DFT results

1. W2GeP (P4mm): HSEsol calculated electronic band gap 0.00 eV
2. CsAgHgSe2 (Cmme): HSE06 calculated electronic band gap 1.91 eV
3. ordered Si0.75Ge0.25TeI (P1), -1.5% (010) biaxial strain: rVV10 lowest zone-center optical phonon frequency (negative if imaginary) 31.76 cm⁻¹
4. Cu4Ga3La2Zn (P-4m2): r2SCAN (remark: metallic, and in good metals electrons carry most of the heat) B/G 3.29, longitudinal wave speed cL 4.17 km s⁻¹, transverse wave speed cT 1.94 km s⁻¹, average acoustic velocity 2.18 km s⁻¹, ΘD 247 K, minimal lattice thermal conductivity (k_min) 0.65 W/m·K
5. rutile tin dioxide, Au_Sn defect: r2SCAN with HSE06 band edges (remark: further charges may be stable) number of singly occupied orbitals in the +1 charge state 0.00, number of singly occupied orbitals in the 0 charge state 1
6. CdI2-type SiS2 (P-3m1): MPB, on r2SCAN with the gap of HSE06 minimum pitch between two waveguides at 1550 nm 1432 nm
7. AgAuIn (I4mm): r2SCAN K0 90 GPa
8. Br6Cs2LiSb (Fm-3m): GW (G0W0 from r2SCAN) calculated lowest direct band-gap energy E_dir 4.392 eV
9. CCa2IrZn (P4/mmm): LDA electronic DOS in a window of about ±0.2 eV centered on the Fermi energy 0.445 states/eV per atom
10. NiSr2 (P-3m1): r2SCAN+rVV10 volume 36.8 Å^3/atom
11. PdS6Zr2 (P-1), with the lattice vectors of Ti2PdS6: r2SCAN+D3(BJ) (remark: doubtful) directional harmonic mean hole mass ⟨1/mh*⟩⁻¹ 0.859 m_e
12. melt-quenched amorphous AlHfON (36 at.% Al, 7.4 at.% Hf, 32.3 at.% O and 24.3 at.% N): r2SCAN+rVV10 (remark: a learned potential made the glass) mass per unit volume 4.57 g cm⁻³
13. C6H9ClINO (P21/c): r2SCAN+rVV10 number of electrons in occupied 2p states per N atom 3.9, centre of gravity of the occupied N 2p states with respect to the top of the valence band -8.02 eV, number of electrons in occupied 5p states per I atom 4.9, centre of gravity of the occupied I 5p states with respect to the top of the valence band -1.64 eV, number of electrons in occupied 3p states per Cl atom 5.6, centre of gravity of the occupied Cl 3p states with respect to the top of the valence band -1.61 eV
14. Sc2Mg3Ag4 (P-3m1): r2SCAN width of the hyperbolic frequency range 0.00 eV, average interband dielectric loss factor ε″ over the 800–2500 nm band 36
15. silica (P6322), +3.38% [11-20]/[1-100] shear strain: LDA calculated electronic band gap 5.34 eV; vs measured: unstrained SiO2 (phase not stated): band gap = 9.0 eV (indirect)
16. Ag2CdSe4Sn (Pm), Al_Cd defect, 1 in every 4 substituted: LDA (remark: doubtful: it includes the strain energy of another functional's geometry) substitution energy E_sub -1.44 eV